## C15 TaV₂
r2SCAN meta-GGA results
formation energy relative to the convex hull: 15 meV per atom
atomisation energy per atom: 5.89 eV atom⁻¹
electronic density of states at the Fermi level N(EF): 1.72 per eV per atom
γ_band: 12.12 mJ/(mol K²)
ρ: 10.5 g cm⁻³
heat of formation with spin-orbit effects included: -0.129 eV atom⁻¹

## CuCoSe4 (P21/c)
r2SCAN meta-GGA results
formation energy relative to the convex hull: 18 meV per atom
atomisation energy per atom: 3.35 eV atom⁻¹
electronic density of states at the Fermi level N(EF): 0.34 per eV per atom
γ_band: 4.86 mJ/(mol K²)
ρ: 6.77 g cm⁻³

## hexagonal CeNiZn (P-62m, hexagonal)
r2SCAN meta-GGA results
formation energy relative to the convex hull: 27 meV per atom
atomisation energy per atom: 3.73 eV atom⁻¹
electronic density of states at the Fermi level N(EF): 1.06 per eV per atom
γ_band: 7.47 mJ/(mol K²)
ρ: 8.12 g cm⁻³

## K4NaCe3O8 (R-3m)
r2SCAN+U results
formation energy relative to the convex hull: 23 meV per atom
electronic density of states at the Fermi level N(EF): 0.68 per eV per atom
γ_band: 25.6 mJ/(mol K²)
ρ: 4.45 g cm⁻³

## orthorhombic SrIrIn₄ (Cmcm, orthorhombic)
r2SCAN meta-GGA results
formation energy relative to the convex hull: 21 meV per atom
atomisation energy per atom: 3.54 eV atom⁻¹
electronic density of states at the Fermi level N(EF): 0.43 per eV per atom
γ_band: 6.06 mJ/(mol K²)
ρ: 8.38 g cm⁻³
heat of formation with spin-orbit effects included: -0.456 eV atom⁻¹

## tetragonal Ca₂Ag₄GaAl₃ (P-4m2, tetragonal)
r2SCAN meta-GGA results
formation energy relative to the convex hull: 86 meV per atom
atomisation energy per atom: 3.17 eV atom⁻¹
electronic density of states at the Fermi level N(EF): 0.43 per eV per atom
γ_band: 10.2 mJ/(mol K²)
ρ: 5.34 g cm⁻³

## orthorhombic La₂Co₂Cu (Immm, orthorhombic)
r2SCAN meta-GGA results
formation energy relative to the convex hull: 89 meV per atom
atomisation energy per atom: 4.25 eV atom⁻¹
electronic density of states at the Fermi level N(EF): 0.50 per eV per atom
γ_band: 5.85 mJ/(mol K²)
ρ: 7.65 g cm⁻³

## tetragonal CaAu₆Si₂ (P4/mmm, tetragonal)
r2SCAN meta-GGA results
formation energy relative to the convex hull: 2 meV per atom
atomisation energy per atom: 3.87 eV atom⁻¹
electronic density of states at the Fermi level N(EF): 0.28 per eV per atom
γ_band: 5.94 mJ/(mol K²)
ρ: 12.85 g cm⁻³
heat of formation with spin-orbit effects included: -0.326 eV atom⁻¹

## PdRh2S4 (Fd-3m)
r2SCAN meta-GGA results
formation energy relative to the convex hull: 46 meV per atom
atomisation energy per atom: 4.36 eV atom⁻¹
electronic density of states at the Fermi level N(EF): 0.63 per eV per atom
γ_band: 10.43 mJ/(mol K²)
ρ: 6.02 g cm⁻³

## cubic Ti₆Pd₇Al₁₆ (Fm-3m, cubic)
r2SCAN meta-GGA results
formation energy relative to the convex hull: 16 meV per atom
atomisation energy per atom: 4.62 eV atom⁻¹
electronic density of states at the Fermi level N(EF): 0.27 per eV per atom
γ_band: 18.9 mJ/(mol K²)
ρ: 5.42 g cm⁻³

## Ti2VSbN (Cmcm)
r2SCAN meta-GGA results
formation energy relative to the convex hull: 80 meV per atom
atomisation energy per atom: 5.25 eV atom⁻¹
electronic density of states at the Fermi level N(EF): 0.55 per eV per atom
γ_band: 6.50 mJ/(mol K²)
ρ: 6.44 g cm⁻³
heat of formation with spin-orbit effects included: -0.975 eV atom⁻¹

## NiCuZnGa (F-43m)
r2SCAN meta-GGA results
formation energy relative to the convex hull: 55 meV per atom
atomisation energy per atom: 3.43 eV atom⁻¹
electronic density of states at the Fermi level N(EF): 0.32 per eV per atom
γ_band: 3.04 mJ/(mol K²)
ρ: 8.76 g cm⁻³